{"compound": "SrLaPd4", "space_group": "F-43m", "system": "(111) surface, ending in half a plane of Sr over 3 Pd and, on the other side, ending in half a plane of Sr over Pd", "method": "r2SCAN", "mean surface energy [J/m²]": 1.04, "mean tensile surface stress averaged over directions [N/m]": 1.9}
{"compound": "Sc₂AuGa₂", "space_group": "P4/mbm, No. 127", "system": "(110) facet, outermost layer a half layer of Sc, subsurface 2 Au and, on the other side, outermost layer a half layer of Sc, subsurface Ga", "method": "r2SCAN", "mean surface energy [J/m²]": 1.62, "mean tensile surface stress averaged over directions [N/m]": 0.7}
{"compound": "BaCu₂SnSeS₃", "space_group": "P1, No. 1", "system": "(110) facet, outermost layer S, subsurface S and Cu and, on the other side, outermost layer SeS, subsurface Cu", "method": "r2SCAN+rVV10", "mean surface energy [J/m²]": 0.40, "mean tensile surface stress averaged over directions [N/m]": 0.5}
{"compound": "Zr5Pt3", "space_group": "P63/mcm", "system": "(0001) surface, ending in Zr3Pt3 over 2 Zr and, on the other side, ending in 2 Zr over Zr3Pt3", "method": "r2SCAN", "mean surface energy [J/m²]": 1.66, "mean tensile surface stress averaged over directions [N/m]": 1.9}
{"compound": "Sr₂In₃Bi₃", "space_group": "Pmmm, No. 47", "system": "(001) facet, outermost layer 2 Bi, subsurface Sr and, on the other side, outermost layer Sr, subsurface In", "method": "r2SCAN+rVV10", "mean surface energy [J/m²]": 0.69, "mean tensile surface stress averaged over directions [N/m]": 1.3}
{"compound": "Ti₃Cu₄", "space_group": "I4/mmm, No. 139", "system": "(001) facet, outermost layer Cu, subsurface Ti", "method": "r2SCAN", "mean surface energy [J/m²]": 2.18, "mean tensile surface stress averaged over directions [N/m]": 3.3}
{"compound": "MoZn₆", "space_group": "Fm-3m, No. 225", "system": "(111) facet, outermost layer 3 Zn, subsurface MoZn₃ and, on the other side, outermost layer MoZn₃, subsurface 3 Zn", "method": "r2SCAN", "mean surface energy [J/m²]": 1.27, "mean tensile surface stress averaged over directions [N/m]": 0.9}
{"compound": "D03 Fe₃Ga", "space_group": "Fm-3m, No. 225", "system": "(111) facet, outermost layer Fe, subsurface Ga and, on the other side, outermost layer Fe, subsurface Fe and Ga", "method": "r2SCAN", "mean surface energy [J/m²]": 2.19, "mean tensile surface stress averaged over directions [N/m]": -0.3}
{"compound": "ZnBeSe₂", "space_group": "Pmc2₁, No. 26", "system": "(100) facet, outermost layer BeSe, subsurface ZnSe and, on the other side, outermost layer ZnSe, subsurface BeSe", "method": "r2SCAN", "mean surface energy [J/m²]": 0.40, "mean tensile surface stress averaged over directions [N/m]": 0.3}
{"compound": "CsVF₄", "space_group": "P2/c, No. 13", "system": "(10-1) facet, outermost layer a half layer of Cs₂F₂, subsurface 3 F", "method": "r2SCAN+U", "mean surface energy [J/m²]": 0.48, "filled surface states above valence top [eV]": 0.68, "empty surface states below conduction bottom [eV]": 0.26, "mean tensile surface stress averaged over directions [N/m]": 0.2}
{"compound": "SnTaS₂", "space_group": "P6₃/mmc, No. 194", "system": "(10-11) facet, outermost layer Sn, subsurface S and, on the other side, outermost layer S, subsurface S and Ta", "method": "r2SCAN", "mean surface energy [J/m²]": 1.07, "mean tensile surface stress averaged over directions [N/m]": 0.0}
{"compound": "MgCdTe₂", "space_group": "Pmc2₁, No. 26", "system": "(100) facet, outermost layer CdTe, subsurface MgTe and, on the other side, outermost layer MgTe, subsurface CdTe", "method": "r2SCAN+rVV10", "mean surface energy [J/m²]": 0.39, "mean tensile surface stress averaged over directions [N/m]": 0.3}